Calculated properties

According to r2SCAN, Fe3Sn [Pm-3m] has a formation energy relative to the convex hull of 92 meV per atom, an E_coh per atom of 4.22 eV atom⁻¹, a Fermi-level density of states of 0.39 per eV per atom, a γ_band of 3.72 mJ/(mol K²), a volumetric mass density of 8.49 g/cm³ and an E_form (SOC) of 0.092 eV atom⁻¹.

According to r2SCAN, CuHfY [No. 139] has a formation energy relative to the convex hull of 67 meV per atom, an E_coh per atom of 4.89 eV atom⁻¹, a Fermi-level density of states of 0.38 per eV per atom, a γ_band of 2.67 mJ/(mol K²), a volumetric mass density of 8.26 g/cm³ and an E_form (SOC) of -0.096 eV atom⁻¹.